First-principles data

* rhombohedral Ta2VWRe4 in R-3m, spin-orbit: if heavy: Eliashberg theory (on r2SCAN's linear response, with PBEsol's spin-orbit correction) intrinsic coherence length ξ0 (r²SCAN, SOC-corrected where applicable) 732 nm, electron–phonon coupling constant times mean square phonon energy 219 meV²